DFT results

compound	symmetry	theory	remark	net moment per formula unit [μB]
Cu₃Mg₂O₆Sb	R-3c	r2SCAN	-	0.00
CuHfO₅V	P1	r2SCAN	-	0.00
thallium hexachlorostannate	Fm-3m	r2SCAN+rVV10	-	0.00
SnSb2O7	Cmmm	r2SCAN+rVV10	-	0.00
FePdCo2	I4/mmm	r2SCAN	another spin order may be lower	6.94
magnesium metaphosphate	C2/c	r2SCAN+rVV10	-	0.00
RhGa3	Cmcm	r2SCAN	-	0.00
InN₅Si₃	P2₁	r2SCAN	-	0.00